Crystal	Space group	Case	Theory	Averaged surface energy E_surf [J/m²]	Average isotropic surface stress (positive = tensile) [N/m]
Y5Al3C4	P4/mbm, #127	(210)-oriented surface, terminated by Y over Y and YAlC2 and, on the other side, terminated by YC over Al	DFT-r2SCAN	1.57	1.0